## hexagonal Mg3Pt2ZnGa3 (P-62m)
GAM results
cell volume (9 atoms): 152.0 Å³

## ThSi2-type BaGe2
RPBE results
cell volume: 358.0 Å³
number of formula units Z: 4

## orthorhombic BiVSe4 (Cmmm)
MACE-MPA-0 (machine-learned potential) results
cell volume (12 atoms): 323.4 Å³

## monoclinic CoCrO(PO4) (C2/m)
r²SCAN+U results
cell volume (32 atoms): 380.8 Å³

## rhombohedral YTi3Al8 (R3m)
MACE-MPA-0 (machine-learned potential) results
cell volume (hexagonal axes, 36 atoms): 615.7 Å³

## tetragonal Sc2Ti2CBi2 (I4/mmm)
PET-MAD-S 1.6 (machine-learned potential) results
cell volume: 275.3 Å³
number of formula units Z: 2

## AgCu2In4 (Fmm2)
PET-OMat-S (machine-learned potential) results
remark: doubtful: it relaxed to a cell whose proportions differ from the given one's by over 8%
cell volume (Z = 4): 575.1 Å³

## tetragonal V4Fe5Ge (P4/mmm)
OFR2 results
cell volume (10 atoms): 115.7 Å³

## VSe4 (P4/mcc)
DFT-PBEsol results
cell volume: 204.2 Å³
number of atoms in the cell: 10

## baddeleyite-type LuOF
r²SCAN+rVV10 results
cell volume: 157.9 Å³
number of atoms in the cell: 12

## LaMg6Ge2 (P4/mmm)
DFT (r2SCAN) results
cell volume: 201.9 Å³
number of atoms in the cell: 9

## monoclinic WTi3O8 (Cm)
DFT (LDA) results
cell volume: 264.0 Å³
number of atoms in the cell: 24

## Cu2HgGeS4 (Fmm2)
hybrid DFT (HSE06) results
cell volume: 646.5 Å³
number of atoms in the cell: 32

## cubic WRu2Zn (Fm-3m)
hybrid DFT (HSE06) results
cell volume: 222.7 Å³
number of atoms in the cell: 16

## tetragonal HfAgZnIn (P4mm)
HISS results
cell volume (4 atoms): 74.89 Å³

## tetragonal BaCaZr2O6 (P4/mmm)
MACE-MPA-0 (machine-learned potential) results
cell volume (10 atoms): 149.0 Å³
volume per atom: 14.90 Å³